Calculated properties

CaPd2Al5 (Immm) by r2SCAN meta-GGA => formation energy -0.65 eV/atom